Computed values

With DFT (r2SCAN), we obtain for tetragonal YMg<sub>4</sub>Au<sub>2</sub> [P4<sub>2</sub>/mnm] a ħω_p (intraband, unscreened) of 4.62 eV, a smallest eigenvalue of the unscreened plasma frequency tensor of 4.07 eV, a lowest plasmon energy of 11.49 eV, a plasmonic figure of merit −ε′/ε″ at 633 nm of 1.2, a solar absorptance of an opaque sample of 27 % and a visible light transmittance of a 10 nm film of 32 %.

With DFT (r2SCAN), we obtain for cubic Tb<sub>4</sub>CoCd [F-43m] a ħω_p (intraband, unscreened) of 1.80 eV, a lowest plasmon energy of 12.22 eV, a solar absorptance of an opaque sample of 40 %, a visible light transmittance of a 10 nm film of 21 % and an average interband contribution to Im(ε) in the 800–2500 nm range of 44.

Calculations on tetragonal CrNiPt<sub>2</sub> [P4/mmm] with DFT (r2SCAN) yield a ħω_p (intraband, unscreened) of 5.33 eV, a lowest plasmon energy of 22.19 eV, a solar absorptance of an opaque sample of 33 %, a visible light transmittance of a 10 nm film of 15 %, a width of the hyperbolic frequency range of 0.00 eV and an average interband contribution to Im(ε) in the 800–2500 nm range of 50.

Calculations on orthorhombic Sc<sub>3</sub>NbN<sub>4</sub> [Cmmm] with DFT (r2SCAN) yield a ħω_p (intraband, unscreened) of 5.28 eV, a smallest eigenvalue of the unscreened plasma frequency tensor of 4.74 eV, a lowest plasmon energy of 2.18 eV, an extent of the optically clear region above the plasmon energy of 0.16 eV, a plasmonic figure of merit −ε′/ε″ at 633 nm of 0.82 and a solar absorptance of an opaque sample of 46 %.

Calculations on trigonal Mg<sub>3</sub>Pd<sub>4</sub>Al<sub>2</sub> [P-3m1] with DFT (r2SCAN) yield a ħω_p (intraband, unscreened) of 6.88 eV, a smallest eigenvalue of the unscreened plasma frequency tensor of 5.98 eV, a lowest plasmon energy of 15.49 eV, a plasmonic figure of merit −ε′/ε″ at 633 nm of 1.7, a solar absorptance of an opaque sample of 27 % and a visible light transmittance of a 10 nm film of 58 %.

Calculations on cubic CaPt<sub>4</sub>Bi [F-43m] with DFT (r2SCAN) yield a ħω_p (intraband, unscreened) of 3.15 eV, a lowest plasmon energy of 11.97 eV, a plasmonic figure of merit −ε′/ε″ at 633 nm of 0.46, a solar absorptance of an opaque sample of 38 %, a visible light transmittance of a 10 nm film of 27 % and an average interband contribution to Im(ε) in the 800–2500 nm range of 56.

With DFT (r2SCAN), we obtain for Ca2MgZn3Sn4 [P-4m2] a ħω_p (intraband, unscreened) of 4.37 eV, a smallest eigenvalue of the unscreened plasma frequency tensor of 1.36 eV, a lowest plasmon energy of 12.45 eV, a solar absorptance of an opaque sample of 43 %, a visible light transmittance of a 10 nm film of 15 % and a width of the hyperbolic frequency range of 0.70 eV.

With DFT (r2SCAN), we obtain for tetragonal CaPdAlGe<sub>2</sub> [I-4m2] a ħω_p (intraband, unscreened) of 4.48 eV, a smallest eigenvalue of the unscreened plasma frequency tensor of 3.75 eV, a lowest plasmon energy of 14.81 eV, a solar absorptance of an opaque sample of 49 %, a visible light transmittance of a 10 nm film of 30 % and a width of the hyperbolic frequency range of 0.12 eV.

Calculations on tetragonal Sc<sub>5</sub>RhGa<sub>4</sub> [P4/mmm] with DFT (r2SCAN) yield a ħω_p (intraband, unscreened) of 3.35 eV, a smallest eigenvalue of the unscreened plasma frequency tensor of 2.67 eV, a lowest plasmon energy of 14.19 eV, a plasmonic figure of merit −ε′/ε″ at 633 nm of 0.08, a solar absorptance of an opaque sample of 42 % and a visible light transmittance of a 10 nm film of 21 %.

Calculations on monoclinic YCu<sub>2</sub>As<sub>2</sub>O<sub>4</sub>Se<sub>2</sub> [C2/m] with DFT (r2SCAN) yield a ħω_p (intraband, unscreened) of 1.75 eV, a smallest eigenvalue of the unscreened plasma frequency tensor of 0.10 eV, a lowest plasmon energy of 0.99 eV, an extent of the optically clear region above the plasmon energy of 0.91 eV and a solar absorptance of an opaque sample of 72 %.

Calculations on CsTa2S4 [Pnnm] with r2SCAN+rVV10 yield a ħω_p (intraband, unscreened) of 2.29 eV, a smallest eigenvalue of the unscreened plasma frequency tensor of 0.18 eV, a lowest plasmon energy of 1.01 eV, an interband absorption onset energy of 2.28 eV, an extent of the optically clear region above the plasmon energy of 1.27 eV and a solar absorptance of an opaque sample of 74 %.

Calculations on orthorhombic ScCoIr<sub>2</sub>B<sub>2</sub> [Cmmm] with DFT (r2SCAN) yield a ħω_p (intraband, unscreened) of 3.69 eV, a smallest eigenvalue of the unscreened plasma frequency tensor of 2.76 eV, a lowest plasmon energy of 23.77 eV, a solar absorptance of an opaque sample of 46 %, a visible light transmittance of a 10 nm film of 21 % and a width of the hyperbolic frequency range of 0.00 eV.

With DFT (r2SCAN), we obtain for trigonal ordered Hf<sub>1.5</sub>Zr<sub>0.5</sub>CSe [P3m1] a ħω_p (intraband, unscreened) of 3.13 eV, a smallest eigenvalue of the unscreened plasma frequency tensor of 2.41 eV, a lowest plasmon energy of 21.04 eV, a plasmonic figure of merit −ε′/ε″ at 633 nm of 0.19, a solar absorptance of an opaque sample of 49 % and a visible light transmittance of a 10 nm film of 41 %.

With DFT (r2SCAN), we obtain for orthorhombic Mg<sub>8</sub>Zn<sub>3</sub>Ga<sub>2</sub> [Cmmm] a ħω_p (intraband, unscreened) of 5.17 eV, a smallest eigenvalue of the unscreened plasma frequency tensor of 4.96 eV, a lowest plasmon energy of 11.75 eV, a plasmonic figure of merit −ε′/ε″ at 633 nm of 0.26, a solar absorptance of an opaque sample of 30 % and a visible light transmittance of a 10 nm film of 15 %.

With DFT (r2SCAN), we obtain for PrCr2Al20 [Fd-3m] a ħω_p (intraband, unscreened) of 3.09 eV, a lowest plasmon energy of 16.32 eV, a plasmonic figure of merit −ε′/ε″ at 633 nm of 0.57, a solar absorptance of an opaque sample of 26 %, a visible light transmittance of a 10 nm film of 14 % and an average interband contribution to Im(ε) in the 800–2500 nm range of 95.

With DFT (r2SCAN), we obtain for NiPt2Zn8 [Immm] a ħω_p (intraband, unscreened) of 5.85 eV, a smallest eigenvalue of the unscreened plasma frequency tensor of 4.64 eV, a lowest plasmon energy of 13.73 eV, a plasmonic figure of merit −ε′/ε″ at 633 nm of 0.57, a solar absorptance of an opaque sample of 32 % and a visible light transmittance of a 10 nm film of 25 %.

Calculations on Sc3Ni2CuZn3 [P-62m] with DFT (r2SCAN) yield a ħω_p (intraband, unscreened) of 4.51 eV, a smallest eigenvalue of the unscreened plasma frequency tensor of 3.90 eV, a lowest plasmon energy of 13.40 eV, a plasmonic figure of merit −ε′/ε″ at 633 nm of 0.03, a solar absorptance of an opaque sample of 36 % and a visible light transmittance of a 10 nm film of 23 %.

Calculations on orthorhombic Hf<sub>3</sub>Pd<sub>2</sub>N [Cmmm] with DFT (r2SCAN) yield a ħω_p (intraband, unscreened) of 3.77 eV, a smallest eigenvalue of the unscreened plasma frequency tensor of 3.47 eV, a lowest plasmon energy of 12.11 eV, a solar absorptance of an opaque sample of 45 %, a visible light transmittance of a 10 nm film of 25 % and a width of the hyperbolic frequency range of 0.00 eV.

With DFT (r2SCAN), we obtain for Zn12InGa7 [R-3m] a ħω_p (intraband, unscreened) of 6.06 eV, a smallest eigenvalue of the unscreened plasma frequency tensor of 5.73 eV, a lowest plasmon energy of 12.83 eV, a plasmonic figure of merit −ε′/ε″ at 633 nm of 1.7, a solar absorptance of an opaque sample of 13 % and a visible light transmittance of a 10 nm film of 10 %.

Calculations on monoclinic MgSc<sub>2</sub>Ta<sub>3</sub>N<sub>6</sub> [C2/m] with DFT (r2SCAN) yield a ħω_p (intraband, unscreened) of 3.81 eV, a smallest eigenvalue of the unscreened plasma frequency tensor of 2.86 eV, a lowest plasmon energy of 14.79 eV, a plasmonic figure of merit −ε′/ε″ at 633 nm of 0.28, a solar absorptance of an opaque sample of 43 % and a visible light transmittance of a 10 nm film of 35 %.

Calculations on hexagonal CaPt<sub>2</sub>Al<sub>3</sub> [P6/mmm] with DFT (r2SCAN) yield a ħω_p (intraband, unscreened) of 4.59 eV, a smallest eigenvalue of the unscreened plasma frequency tensor of 3.57 eV, a lowest plasmon energy of 15.65 eV, a plasmonic figure of merit −ε′/ε″ at 633 nm of 1.5, a solar absorptance of an opaque sample of 28 % and a visible light transmittance of a 10 nm film of 41 %.

Calculations on cubic MoMn<sub>3</sub>N [Pm-3m] with DFT (r2SCAN) yield a ħω_p (intraband, unscreened) of 2.92 eV, a lowest plasmon energy of 13.16 eV, a plasmonic figure of merit −ε′/ε″ at 633 nm of 0.06, a solar absorptance of an opaque sample of 39 %, a visible light transmittance of a 10 nm film of 20 % and an average interband contribution to Im(ε) in the 800–2500 nm range of 54.

Calculations on TiNi2Zn [P4/mmm] with DFT (r2SCAN) yield a ħω_p (intraband, unscreened) of 4.66 eV, a smallest eigenvalue of the unscreened plasma frequency tensor of 4.33 eV, a lowest plasmon energy of 14.16 eV, a solar absorptance of an opaque sample of 45 %, a visible light transmittance of a 10 nm film of 25 % and a width of the hyperbolic frequency range of 0.00 eV.

With DFT (r2SCAN), we obtain for trigonal LaCu<sub>2</sub>P<sub>2</sub> [P-3m1] a ħω_p (intraband, unscreened) of 4.12 eV, a smallest eigenvalue of the unscreened plasma frequency tensor of 3.98 eV, a lowest plasmon energy of 15.50 eV, a solar absorptance of an opaque sample of 55 %, a visible light transmittance of a 10 nm film of 44 % and a width of the hyperbolic frequency range of 0.00 eV.